r²SCAN predicts that 99Ru Mössbauer spectroscopy of Ca2AlRuO6 [C2/m] has a ruthenium isomer shift referenced to metallic ruthenium of 0.06 mm/s, a Ru Mössbauer quadrupole coupling constant e²qQ of 0.05 mm/s, an electric field gradient V_zz at Ru of 0.62 ×10²¹ V/m² and an asymmetry parameter of the electric field gradient at Ru of 0.92.

r²SCAN predicts that the 99Ru Mössbauer spectrum of Ru2TaSn [I4/mmm] has a ruthenium isomer shift referenced to metallic ruthenium of -0.43 mm/s, a Ru Mössbauer quadrupole coupling constant e²qQ of 0.10 mm/s, an electric field gradient V_zz at Ru of 1.29 ×10²¹ V/m² and an asymmetry parameter of the electric field gradient at Ru of 0.00.

r²SCAN gives the 99Ru Mössbauer spectrum of NdRu4B4 [I41/acd] a ruthenium isomer shift referenced to metallic ruthenium of -0.24 mm/s, a Ru Mössbauer quadrupole coupling constant e²qQ of -0.44 mm/s, an electric field gradient V_zz at Ru of -5.67 ×10²¹ V/m² and an asymmetry parameter of the electric field gradient at Ru of 0.82.

r²SCAN predicts that 99Ru Mössbauer spectroscopy of YTiRuSi2 [I-4m2] has a ruthenium isomer shift referenced to metallic ruthenium of -0.25 mm/s, a Ru Mössbauer quadrupole coupling constant e²qQ of 0.39 mm/s, an electric field gradient V_zz at Ru of 5.05 ×10²¹ V/m² and an asymmetry parameter of the electric field gradient at Ru of 0.00.

r²SCAN predicts that the 99Ru Mössbauer spectrum of FeRuIr4 [Cmc21] has a ruthenium isomer shift referenced to metallic ruthenium of -0.11 mm/s, a Ru Mössbauer quadrupole coupling constant e²qQ of -0.14 mm/s, an electric field gradient V_zz at Ru of -1.84 ×10²¹ V/m² and an asymmetry parameter of the electric field gradient at Ru of 0.08.

r²SCAN predicts that 99Ru Mössbauer spectroscopy of Nb4RuIr3 [Pmmm] has a ruthenium isomer shift referenced to metallic ruthenium of -0.03 mm/s, a Ru Mössbauer quadrupole coupling constant e²qQ of 0.43 mm/s, an electric field gradient V_zz at Ru of 5.56 ×10²¹ V/m² and an asymmetry parameter of the electric field gradient at Ru of 0.05.

r²SCAN predicts that the 99Ru Mössbauer spectrum of Ti2RuCu [P4/mmm] has a ruthenium isomer shift referenced to metallic ruthenium of 0.11 mm/s, a Ru Mössbauer quadrupole coupling constant e²qQ of 0.16 mm/s, an electric field gradient V_zz at Ru of 2.07 ×10²¹ V/m² and an asymmetry parameter of the electric field gradient at Ru of 0.00.

r²SCAN gives 99Ru Mössbauer spectroscopy of AgBi2RuO8 [Cmmm] a ruthenium isomer shift referenced to metallic ruthenium of -0.02 mm/s, a Ru Mössbauer quadrupole coupling constant e²qQ of -0.38 mm/s, an electric field gradient V_zz at Ru of -4.89 ×10²¹ V/m² and an asymmetry parameter of the electric field gradient at Ru of 0.78.

r²SCAN predicts that 99Ru Mössbauer spectroscopy of Mg8RuCu2 [Immm] has a ruthenium isomer shift referenced to metallic ruthenium of -0.45 mm/s, a Ru Mössbauer quadrupole coupling constant e²qQ of -0.37 mm/s, an electric field gradient V_zz at Ru of -4.82 ×10²¹ V/m² and an asymmetry parameter of the electric field gradient at Ru of 0.54.